When Au2 Ca3 Sr4 (010) (C2/m, no. 12) (8.3 Å slab) is calculated with r2SCAN+D4, the work function is 2.59 eV.
When the (001) surface of Y5Co5Ga (Cmcm) (ending in half a plane of Ga over Co) is calculated with DFT-r2SCAN, the work function is 3.75 eV.